ordered W0.875Mo0.125Se2 (P-6m2), V_{Mo} | r²SCAN+rVV10 with HSE06 band edges | emission FWHM at room temperature for electron capture in charge state 0: 0.18 eV
ScAlN2 (Pmc21), N vacancy, site 2a at 0 0.18 0.56 | r²SCAN with HSE06 band edges | 300 K emission peak width (FWHM) for capture of a VBM hole by the 0 charge state: 0.49 eV
Cl2NbSe2 (P-1), H_{i} | r²SCAN+rVV10 with HSE06 band edges | emission FWHM at room temperature for electron capture in charge state 0: 0.32 eV
zincblende Ge0.5Si0.5 (F-43m), La_{Si} | r²SCAN with HSE06 band edges | 300 K emission peak width (FWHM) for capture of a VBM hole by the -1 charge state: 0.27 eV
CuMg2AlSe4 (I-42m), Er on Cu's site | r²SCAN with HSE06 band edges | 300 K emission peak width (FWHM) for capture of a VBM hole by the +1 charge state: 0.28 eV
orthorhombic MgSiN2 (Pna21), Si on Mg's site | r²SCAN with HSE06 band edges | 300 K emission peak width (FWHM) for capture of a VBM hole by the 0 charge state: 0.76 eV
NASICON NaO12P3Sn2 (R-3c), Sn_{Na} | r²SCAN with HSE06 band edges (remark: further charges may be stable) | emission FWHM at room temperature for electron capture in charge state +2: 0.75 eV
θ-Al2O3 (C2/m), interstitial O | DD-RSH-CAM (remark: further charges may be stable) | 300 K emission peak width (FWHM) for capture of a VBM hole by the -1 charge state: 1.12 eV
Pb5ZrTi4O15 (PZT 20/80) (Cmm2), Bi_{Pb}, 4e site (0, 0.2, -0.01) | r²SCAN with HSE06 band edges (remark: further charges may be stable) | 300 K emission peak width (FWHM) for capture of a VBM hole by the 0 charge state: 0.55 eV
ScInS3 (scandium indium sulfide) (Cmc21), Mg_{In} | r²SCAN+rVV10 with HSE06 band edges | emission FWHM at room temperature for electron capture in charge state 0: 0.40 eV
Bi2O21S6 (P-1), Sn_{Bi}, crystallographic site 2i, (x, y, z) = (0.33, 0.41, 0.72) | r²SCAN with HSE06 band edges | emission FWHM at room temperature for electron capture in charge state 0: 0.82 eV
chalcopyrite BeSiN2 (I-42d), N on Si's site | r²SCAN with HSE06 band edges | 300 K emission peak width (FWHM) for capture of a VBM hole by the 0 charge state: 0.67 eV
B1 strontium oxide, N_{O} | r²SCAN with HSE06 band edges | 300 K emission peak width (FWHM) for capture of a VBM hole by the -1 charge state: 0.53 eV
Sr2InNbO6 (P21/c), Cr on Nb's site | r²SCAN with HSE06 band edges (remark: further charges may be stable) | 300 K emission peak width (FWHM) for capture of a VBM hole by the -2 charge state: 0.64 eV
In2S2Se2Zn (P1), Fe_{Zn} | r²SCAN+rVV10 with HSE06 band edges | emission FWHM at room temperature for electron capture in charge state +1: 0.27 eV
alpha-Ga2O3 (R-3c), N on O's site | HSE | emission FWHM at room temperature for electron capture in charge state 0: 0.73 eV
Sr3WO6 (tristrontium tungstate) (R-3), Li_{Sr} | r²SCAN with HSE06 band edges | emission FWHM at room temperature for electron capture in charge state 0: 0.73 eV
2H-molybdenum diselenide, Br_{Se} | HSE | 300 K emission peak width (FWHM) for capture of a VBM hole by the 0 charge state: 0.21 eV
SeTe (P1), V_{Se}, site 1a: 0.5 0.23 0.68 | r²SCAN+rVV10 with HSE06 band edges (remark: further charges may be stable) | 300 K emission peak width (FWHM) for capture of a VBM hole by the -2 charge state: 0.16 eV
Ta2Ni3S8 (tantalum nickel sulfide) (Pbam), V_{S}, 4h position, fractional coordinates 0.08, 0.36, 0.5 | r²SCAN with HSE06 band edges (remark: further charges may be stable) | 300 K emission peak width (FWHM) for capture of a VBM hole by the 0 charge state: 0.19 eV
Se5Te (C2), I_{Se}, 4c lattice site at (0.11, 0.61, 0.34) in reduced coordinates | r²SCAN+rVV10 with HSE06 band edges | 300 K emission peak width (FWHM) for capture of a VBM hole by the 0 charge state: 0.31 eV
InAl2Sb3 (Cc), interstitial Sb | r²SCAN+rVV10 with HSE06 band edges (remark: further charges may be stable) | emission FWHM at room temperature for electron capture in charge state 0: 0.20 eV
AgMg2InS4 (silver magnesium indium sulfide) (I-42m), V_{Ag} | r²SCAN with HSE06 band edges (remark: further charges may be stable) | emission FWHM at room temperature for electron capture in charge state 0: 0.41 eV
MgN5O2P3Sr (P21/c), V_{Sr} | r²SCAN with HSE06 band edges | emission FWHM at room temperature for electron capture in charge state -1: 0.70 eV
GeRb2S3 (C2/m), Cl_{S}, crystallographic site 4i, (x, y, z) = (0.39, 0, 0.59) | r²SCAN+rVV10 with HSE06 band edges | 300 K emission peak width (FWHM) for capture of a VBM hole by the 0 charge state: 0.63 eV
CsHoCdTe3 (cesium holmium cadmium telluride) (Cmcm), V_{Cd} | r²SCAN+rVV10 with HSE06 band edges | emission FWHM at room temperature for electron capture in charge state -1: 0.40 eV
double perovskite NdO6Sr2Ta, F_{O}, 4e site (0.18, 0.04, 0.27) | r²SCAN with HSE06 band edges (remark: further charges may be stable) | 300 K emission peak width (FWHM) for capture of a VBM hole by the 0 charge state: 0.69 eV
Be2PN3 (Cmc21), Cu on Be's site | r²SCAN with HSE06 band edges | emission FWHM at room temperature for electron capture in charge state 0: 0.59 eV
M-type LuTaO4 (C2/c), Zr on Lu's site | r²SCAN with HSE06 band edges | 300 K emission peak width (FWHM) for capture of a VBM hole by the 0 charge state: 0.65 eV
Se4Te2W3 (P-6m2), Se_{W}, site 1a: 0 0 0 | r²SCAN+rVV10 with HSE06 band edges | emission FWHM at room temperature for electron capture in charge state +1: 0.22 eV
AuInS (gold indium sulfide) (P21/c), Cr_{In} | r²SCAN with HSE06 band edges (remark: further charges may be stable) | 300 K emission peak width (FWHM) for capture of a VBM hole by the -1 charge state: 0.25 eV
B-Nb2O5 (C2/c), O vacancy, site 8f at 0.11 0.45 0.97 | HSE (remark: further charges may be stable) | 300 K emission peak width (FWHM) for capture of a VBM hole by the +1 charge state: 0.70 eV